Task: estimate the r²SCAN+U shifted to the HSE06 gap result for Cs2MgVF6 (space group Fm-3m).
Answer: threshold energy for direct absorption of 10 per micrometer 9.51 eV, optical absorption coefficient for vertical transitions at a wavelength of 589 nm 0.00 per μm and theoretical maximum power conversion efficiency of a 0.5 μm thick solar cell from direct absorption 0.0 %